Simulation summary

Calculations on electrons in Li3BP2O8 [P-1] with r2SCAN with spin–orbit coupling yield a Seebeck coefficient at 900 K (doping 1e+18 per cm³) of -575 μV/K, a Seebeck coefficient at 900 K (doping 1e+19 per cm³) of -378 μV/K and a Seebeck coefficient at 900 K (doping 1e+20 per cm³) of -190 μV/K.
With DFT (LDA), we obtain for Ca3AlO [Pm-3m] (under uniaxial strain of -0.5% in the [110] direction) a computed band gap of 0.0 eV.